Computed values

- Sr2NiO3Cl (space group P4/nmm): r²SCAN unit cell volume (Z = 2) 214.0 Å³, volume per atom 15.28 Å³